First-principles data

Within r2SCAN+U, MnCaAs2O7 (P21/c) is found to have an electron effective mass m* of 0.48 m0.
yttrium metaphosphate (YP3O9) (Cc) was studied in DFT (r2SCAN), where its E_hull equals 12 meV/atom, its cohesive energy Ec equals 5.79 eV/atom and its density equals 2.82 g/cc.
The H interstitial in GaAgTeSe (I212121) was studied in r2SCAN+rVV10, against HSE06's band edges, where its deepest defect level measured from the nearest band edge equals 0.33 eV, its donor depth below Ec equals 0.33 eV, its acceptor level above the VBM equals 0.99 eV and its E_f(H_i⁺, EF = E_VBM) equals 0.88 eV.
Within DFT (r2SCAN), ScCaGe (P4/nmm) is found to have a mean atoms-in-molecules (AIM) charge on Ca of 1.34 e, a mean atoms-in-molecules (AIM) charge on Sc of 1.25 e and a mean atoms-in-molecules (AIM) charge on Ge of -2.60 e.